Computed values

Cd$_{3}$Hg$_{2}$Zn$_{2}$Te$_{7}$ in R3m by DFT-PBEsol => energy of formation -0.3 eV/atom
BiAsO$_{3}$ in Pc by r2SCAN+D4 => energy of formation -1.4 eV/atom
KMnSbSe$_{3}$ in P2$_{1}$/m by r2SCAN+rVV10 => energy of formation -0.8 eV/atom
In$_{4}$Sn$_{2}$TeS in I$\bar{4}$ by PET-MAD-S 1.6 (machine-learned potential) => energy of formation -0.2 eV/atom
spinel Ni$_{2}$GeO$_{4}$ by r2SCAN+U+rVV10 => energy of formation -1.6 eV/atom
Mg$_{2}$ScTaO$_{6}$ in R3 by DFT-r2SCAN => energy of formation -3.3 eV/atom
GaAsO$_{4}$ in C222$_{1}$ by DFT-r2SCAN => energy of formation -1.6 eV/atom; vs expt.: GaAsO4 (P3121): formation enthalpy = -240.6 kcal/mol (298 K)
Sc$_{2}$Pd$_{5}$Au$_{5}$ in C2/m by DFT-r2SCAN => energy of formation -0.6 eV/atom
Be$_{3}$InPS$_{3}$ in R3m by r2SCAN+rVV10 => energy of formation -0.8 eV/atom
Ag$_{3}$MnCl$_{6}$ in P2$_{1}$/c by DFT-HSE06 => energy of formation -0.8 eV/atom
AlGeTe$_{3}$ in P$\bar{3}$1m by r2SCAN+rVV10 => energy of formation -0.3 eV/atom
Rh5As4P in Pnma by r2SCAN+rVV10 => energy of formation -0.6 eV/atom